Computed values

According to TM, GaB2P3 (P3m1) (-0.8% biaxial strain in the (0001) plane) has a volume of 13.9 Å³ per atom.
At the r2SCAN level, Zr3TiSb2 (Immm) shows a volume of 21.7 Å³ per atom.